r²SCAN predicts that CaRhPtGa2 (space group P4/nmm) has a unit-cell volume (10 atoms) of 184.6 Å³ and a volume per atom of 18.46 Å³.
GGA-PBEsol predicts that MnFe2Pt2Pd intermetallic (space group P4/mmm, no. 123) has a unit cell volume of 82.18 Å³ and a number of formula units Z of 1.